DFT results

When the Y-Sc-Ni compound YScNi (P21/m) is calculated with r2SCAN, the number of electrons in occupied 4d states per Y atom is 2.2, the barycentre of the filled part of the Y 4d band referenced to the Fermi energy is -1.52 eV, the number of electrons in occupied 3d states per Sc atom is 1.9, the barycentre of the filled part of the Sc 3d band referenced to the Fermi energy is -1.38 eV, the number of electrons in occupied 3d states per Ni atom is 8.9 and the barycentre of the filled part of the Ni 3d band referenced to the Fermi energy is -1.96 eV.
We ran r2SCAN on the lithium iron nitride Li7FeN4 (P21/m) and found that its magnetization M is 0.25 μB per atom.
We ran r2SCAN on KSmHP3O10 (P-1) and found that its rms vibrational amplitude of O in the a direction at 298 K is 0.108 Å, its root mean square displacement (RMSD) of O along the crystallographic b axis at 298 K is 0.112 Å and its u_rms of O along c at 298 K is 0.108 Å.
We ran r2SCAN+rVV10 on AmBrCl2 (Pm) and found that its effective density of states at the valence band edge at 300 K is 3.2e+20 cm⁻³, its separation of the two highest valence bands in the VBM spin channel is 0.02 eV and its depth of the opposite-spin valence-band top below the VBM is 0.63 eV.